Formula & Symmetry & Case & Method & Result \\
\hline
Hf2Co7 & Fmmm & - & DFT (r2SCAN) & states at the Fermi level 0.92 per eV per atom \\
HgCdTe$_2$ & Pbam & - & DFT (r2SCAN) & energy of formation -0.36 eV per atom \\
Sr$_6$ScCr(BO$_3$)$_6$ & R$\bar{3}$ & - & r²SCAN+U & bulk over shear modulus 1.83; longitudinal sound speed 6.28 km/s; transverse sound speed 3.53 km/s; mean sound speed 3.93 km/s; Debye temperature 512 K; minimum lattice thermal conductivity 1.4 W/(m K) \\
wurtzite ZnO & - & Zn-site Na & r²SCAN, against HSE06's band edges & defect's acceptor level, above the valence-band top 0.68 eV; defect's deepest level, from the nearer band edge 0.68 eV \\
Y$_2$CN$_2$O$_2$ & P$\bar{3}$m1 & biaxially strained by -3% in the (0001) plane & HSE06+BSE & binding energy of the lowest direct exciton 0.714 eV; refractive index at 589 nm with excitons 2.060 \\
NbWMo & C2/m & under 8 GPa pressure & DFT (r2SCAN) & volume 16.0 Å³ per atom \\
AgInZrSe$_3$ & P2$_1$/m & - & r²SCAN+rVV10 & energy above hull 110 meV/atom; cohesive energy 4.21 eV/atom; density 6.13 g/cm³ \\
CdZn4Te5 & P3m1 & at 300 K & r²SCAN+rVV10 & lattice thermal conductivity within one 100 nm grain (a) 3.9 W/(m K); lattice thermal conductivity within one 100 nm grain (b) 3.9 W/(m K); lattice thermal conductivity within one 100 nm grain (c) 1.6 W/(m K) \\
SrCdSbF & P4/nmm & - & r²SCAN+rVV10 & energy of formation -1.99 eV per atom \\
La$_2$Ge$_2$Bi & Cmmm & - & r²SCAN+rVV10 & elastic constant (C11) 113 GPa; elastic constant (C12) 41.6 GPa; elastic constant (C13) 41.6 GPa; elastic constant (C22) 107 GPa; elastic constant (C23) 39.2 GPa; elastic constant (C33) 116 GPa \\
In$_4$Al$_5$As$_9$ & I$\bar{4}$m2 & - & DFT (r2SCAN) & volume 25.2 Å³ per atom \\
Cu$_2$CdSnSeTe$_3$ & Cm & - & DFT (r2SCAN) & lattice constant a 8.700 Å; lattice constant b 8.714 Å; lattice constant c 7.446 Å; density 5.914 g/cm³; mean distance to the nearest neighbour 2.547 Å; β of the conventional cell 125.3 ° \\